DFT results

compound; symmetry; theory; remark; result
MoO(PO4); P4/n; r2SCAN+U+rVV10; -; "upper limit of the phonon spectrum 1203 cm-1; highest zone-centre LO frequency 1203 cm-1; centroid of the phonon DOS 500 cm-1; ΘD from the first moment of the phonon DOS 958 K; maximum phonon gap 255 cm-1; phonon zero-point energy EZP 92.9 meV per atom"
ZnBeAsI (0001); P3m1; HSE06, as a correction to r2SCAN+rVV10; from the mean of two unlike faces; "surface HSE06 ionization potential 4.15 eV; surface electron affinity χ calculated with HSE06 2.80 eV"